DFT results

HSE06+D3 gives monoclinic NbSI₂ (C2) a volume of 32 Å³/atom.